DFT results

- La3Pt4Ge2 (space group C2/m): r²SCAN worst-axis resistivity scaling figure of merit ρ_0 × λ 36.4 ×10⁻¹⁶ Ω m²
- YFe4As2 (space group P42/mnm): r²SCAN worst-axis resistivity scaling figure of merit ρ_0 × λ 32.0 ×10⁻¹⁶ Ω m², transport spin polarization 23 %
- La8CoRh2Cu (space group P2/m): r²SCAN worst-axis resistivity scaling figure of merit ρ_0 × λ 33.5 ×10⁻¹⁶ Ω m², transport spin polarization -3 %
- Sr2Rh3Sn5 (space group Ibam): r²SCAN worst-axis resistivity scaling figure of merit ρ_0 × λ 37.5 ×10⁻¹⁶ Ω m²